DFT results

With r²SCAN+rVV10, we obtain for Al2 Mn1 Te4 (P-3m1) a unit cell volume of 212.9 Å³, a number of atoms in the cell of 7 and a volume per atom of 30.42 Å³.
Calculations on Al1 As1 In1 P1 (P3m1) with r²SCAN yield a conventional cell volume of 194.1 Å³, a number of formula units Z of 2 and a volume per atom of 24.26 Å³.
With r²SCAN, we obtain for C2 Ta2 W1 (Immm) a unit cell volume of 123.3 Å³ and a number of atoms in the cell of 10.
With GGA-PBEsol, we obtain for Al1 Ga1 Sb2 (R3m) a cell volume V (hexagonal axes) of 347.8 Å³, a number of formula units Z of 3 and a volume per atom of 28.98 Å³.
Calculations on Sn1 Ti5 (Cmmm) with GGA-PBEsol yield a unit-cell volume (12 atoms) of 206.9 Å³.
Calculations on AuAgNi6In4 (P3m1) with r²SCAN yield a unit cell volume (12 atoms) of 179.9 Å³.
With r²SCAN+rVV10, we obtain for C14H10N4O6S (P-1) a cell volume V of 711.9 Å³ and a number of formula units Z of 2.
Calculations on N2 Sr1 Th1 (R-3m) with r²SCAN yield a unit cell volume (hexagonal axes, Z = 3) of 219.5 Å³ and a volume per atom of 18.29 Å³.
Calculations on Hf1 O2 S1 Sn1 (P4/mmm) with r²SCAN yield a unit-cell volume (5 atoms) of 85.47 Å³ and a volume per atom of 17.09 Å³.
Calculations on marrite (AgPbAsS3) with GGA-PBEsol yield a conventional cell volume (Z = 4) of 535.6 Å³.
With HSE, we obtain for Cu1 Ta2 W5 (Pm) a conventional cell volume (Z = 1) of 127.4 Å³ and a volume per atom of 15.92 Å³.
With GGA-PBEsol, we obtain for HgZn4S4Te (Imm2) a unit cell volume of 438.7 Å³ and a number of formula units Z of 2.
Calculations on P1 W1 (P-6m2) with DFT-LDA yield a unit cell volume (2 atoms) of 28.07 Å³.
With r²SCAN, we obtain for In1 Ru6 Zr5 (Immm) a volume of the unit cell of 411.1 Å³ and a number of formula units Z of 2.
With r²SCAN, we obtain for Mg1 Nb1 Pt2 (P4/mmm) a unit cell volume (4 atoms) of 63.30 Å³ and a volume per atom of 15.82 Å³.
Calculations on HfZr3Pd2 (P4mm) with HSE yield a cell volume of 119.1 Å³ and a number of formula units Z of 1.
Calculations on Bi1 P1 Sr2 Zn1 (P21/m) with GGA-PBEsol yield a unit cell volume of 299.5 Å³ and a number of formula units Z of 2.
With r²SCAN, we obtain for H3 K2 Pd1 (Immm) a unit cell volume of 203.3 Å³ and a number of atoms in the cell of 12.
With PET-OMAD-S (machine-learned potential), we obtain for Cu2 Li1 Si1 (Fm-3m) a cell volume V of 183.3 Å³, a number of atoms in the cell of 16 and a volume per atom of 11.46 Å³.
With r²SCAN, we obtain for Mg2 N3 Nb1 (Cm) a volume of the conventional unit cell of 126.5 Å³, a number of formula units Z of 2 and a volume per atom of 10.54 Å³.
Calculations on WMoPt2 (Cmmm) with BLYP yield a unit cell volume of 129.8 Å³ and a number of atoms in the cell of 8.
With GGA-PBEsol, we obtain for Hf1 P2 S6 (Fdd2) a cell volume (72 atoms) of 1949 Å³.
With DFT-LDA, we obtain for Mg1 S3 Sr2 (P-3m1) a cell volume V (Z = 1) of 136.0 Å³ and a volume per atom of 22.67 Å³.
With MS2, we obtain for w-AlN a volume of the conventional unit cell (Z = 2) of 41.43 Å³.
With SCAN, we obtain for Ag1 Li1 Te1 (Cmme) a cell volume V of 320.4 Å³, a number of atoms in the cell of 12 and a volume per atom of 26.70 Å³.
With GGA-PBEsol, we obtain for SrAu4Sn (F-43m) a cell volume (Z = 4) of 499.5 Å³.
With GGA-PBEsol, we obtain for Gd2MnFe2 (Immm) a volume of the conventional unit cell (Z = 2) of 169.9 Å³.
Calculations on Be1 Cl3 K1 (R3m) with HSE yield a conventional cell volume (hexagonal axes) of 440.2 Å³ and a number of atoms in the cell of 15.
Calculations on C1 N3 Ta4 (P2/m) with BLYP yield a volume of the conventional unit cell (Z = 1) of 90.02 Å³.
With r²SCAN+rVV10, we obtain for Cl3 Ge1 I1 (P21/m) a unit cell volume (Z = 2) of 337.3 Å³.
With r²SCAN, we obtain for Ba1 Ca1 S2 Se2 Sr2 (P2/m) a volume of the conventional unit cell (8 atoms) of 237.6 Å³.
With GGA-PBE, we obtain for Nb1 O10 Ta3 (Pm) a conventional cell volume (14 atoms) of 197.8 Å³.